First-principles data

At the r2SCAN meta-GGA level, Sr4CaTa3O12 (space group Im-3m) shows a unit cell volume of 548.4 Å³ and a number of atoms in the cell of 40.
At the DFT (PBE) level, Zr3GeSi2N8 (space group Pm) shows a cell volume (14 atoms) of 199.0 Å³ and a volume per atom of 14.21 Å³.
At the DFT (PBEsol) level, SnTl2F6 (space group Fm-3m) shows a volume of the conventional unit cell (36 atoms) of 643.4 Å³ and a volume per atom of 17.87 Å³.
According to r2SCAN meta-GGA, Mg7Sc (space group R-3m) has a volume of the unit cell (hexagonal axes) of 542.4 Å³ and a number of atoms in the cell of 24.
According to DFT (PBE), Cu2ScLiO4 (space group P4/mmm) has a unit cell volume of 84.25 Å³, a number of atoms in the cell of 8 and a volume per atom of 10.53 Å³.
According to r2SCAN meta-GGA, B2 AuCd (space group Pm-3m) has a unit cell volume (Z = 1) of 37.66 Å³.
At the DFT (PBEsol) level, Ru6Pd (space group R-3m) shows a cell volume (hexagonal axes) of 284.2 Å³, a number of formula units Z of 3 and a volume per atom of 13.53 Å³.
At the MS0 level, HfRb2Cl2I4 (space group C2/m) shows a cell volume of 709.7 Å³ and a number of formula units Z of 2.
According to r2SCAN+rVV10, Ni5Ta3Se (space group P4/nmm) has a unit cell volume (18 atoms) of 252.7 Å³.
According to MS0, InMg5 (space group R32) has a unit-cell volume (hexagonal axes, Z = 3) of 405.6 Å³ and a volume per atom of 22.54 Å³.
At the DFT-LDA level, PbGa2CdAs4 (space group I-42m) shows a volume of the unit cell (Z = 2) of 403.3 Å³.
At the r2SCAN+rVV10 level, Na2HgO2 (space group I4/mmm) shows a cell volume V of 149.5 Å³ and a number of atoms in the cell of 10.
According to r2SCAN meta-GGA, PdMn3 (space group P6_3/mmc) has a cell volume V (16 atoms) of 233.9 Å³.
At the r2SCAN meta-GGA level, MnPdPt2 (space group P4/mmm) shows a volume of the conventional unit cell of 59.56 Å³ and a number of formula units Z of 1.
According to DFT (PBEsol), PbAg3Ba (space group I4mm) has a unit cell volume of 260.1 Å³ and a number of formula units Z of 2.
At the r2SCAN meta-GGA level, dicobalt carbide (Co2C) (space group Pnnm) shows a volume of the unit cell (6 atoms) of 54.06 Å³.
At the r2SCAN+rVV10 level, GaLa4Se2S (space group P2/m) shows a volume of the conventional unit cell of 226.3 Å³, a number of atoms in the cell of 8 and a volume per atom of 28.29 Å³.
At the r2SCAN meta-GGA level, B4Al2PSb5 (space group P3m1) shows a volume of the conventional unit cell (12 atoms) of 242.7 Å³.
According to r2SCAN meta-GGA, Ta8Ti7ScC16 (space group P-1) has a conventional cell volume (32 atoms) of 344.3 Å³ and a volume per atom of 10.76 Å³.
At the EAM (force field) level, Al3AgCu2 (space group P4/mmm) (remark: doubtful: it relaxed to a cell whose proportions differ from the given one's by over 8%) shows a cell volume V (6 atoms) of 92.20 Å³.
At the r2SCAN meta-GGA level, Fe2Zn2Ba4O9 (space group C2) shows a cell volume V (Z = 2) of 529.0 Å³.
According to DFT (PBE), BiTl3F6 (space group Fm-3m) has a conventional cell volume of 944.3 Å³ and a number of formula units Z of 4.
According to TM, PbCs2Br6 (space group Fm-3m) has a volume of the unit cell of 1275 Å³ and a number of atoms in the cell of 36.
At the HSE06 hybrid DFT level, PbIn2HgBr4 (space group C2/m) shows a cell volume of 567.1 Å³ and a number of atoms in the cell of 16.
According to DFT (PBE), NiMn2Sr2Sb4 (space group P4mm) has a unit-cell volume (Z = 1) of 224.5 Å³ and a volume per atom of 24.95 Å³.
According to r2SCAN meta-GGA, Sn4Ni4Ru3FeMn4 (space group P-43m) has a unit-cell volume (16 atoms) of 228.4 Å³.
According to rev-vdW-DF2, TiVSSe3 (space group P3m1) has a cell volume V (Z = 1) of 119.7 Å³ and a volume per atom of 19.94 Å³.
At the DFT-LDA level, Si2SSe3 (space group C2) shows a volume of the conventional unit cell of 281.4 Å³ and a number of formula units Z of 2.
At the r2SCAN meta-GGA level, Sc3BiCaTe4 (space group P2/m) shows a unit cell volume (Z = 2) of 554.2 Å³.
According to DFT (PBE), NaReO4 (space group I41/a) has a volume of the conventional unit cell (24 atoms) of 360.0 Å³.
According to r2SCAN meta-GGA, Sc3Sn5 (space group P-62m) has a unit cell volume of 194.0 Å³ and a number of formula units Z of 1.
At the DFT (PBE) level, Hg2AsCl (space group P3m1) shows a unit cell volume (4 atoms) of 129.6 Å³.